First-principles data

- InYCu4 (F-43m): rSCAN unit-cell volume 370.6 Å³, number of formula units Z 4, volume per atom 15.44 Å³
- tetragonal barium strontium telluride (BaSrTe4) (#97): GGA-PBEsol unit-cell volume 424.9 Å³, number of atoms in the cell 12, volume per atom 35.41 Å³